DFT results

Compound; Space group; System; Theory; Result
MnSnRuO6; P42nm; -; PBEsol+U; "elastic constant (C11) 265 GPa; elastic constant (C12) 195 GPa; elastic constant (C13) 151 GPa; elastic constant (C33) 456 GPa; elastic constant (C44) 108 GPa; elastic constant (C66) 208 GPa"
Zr4PtGa; I422; (332) surface; r²SCAN; work function 3.94 eV
Ca2CdAs2; Cm; -; r²SCAN; formation energy -1.12 eV/atom
(100) orthorhombic ZnCa2O3 surface; Immm, No. 71; 9.7 Å film; GGA-PBEsol; surface ionization energy 3.92 eV